Simulation summary

Calculations on the (510) surface of Sc5O2 (C2/c) with RPBE yield a ΔE_C (RPBE) of 0.13 eV.
With RPBE, we obtain for Pd20In4B3 (0001) (P-3m1) (slab: large) a ΔE_C (RPBE) of 4.01 eV, a *CH3 adsorption energy ΔE from RPBE of 1.02 eV and a RPBE adsorption energy of C relative to that of CH3 of 2.99 eV.